{"formula": "Sc2Co3Al", "sg": "P6_3/mmc", "xc": "r2SCAN", "site-averaged Co spin moment (incl. induced contributions) [μ_B]": 1.22}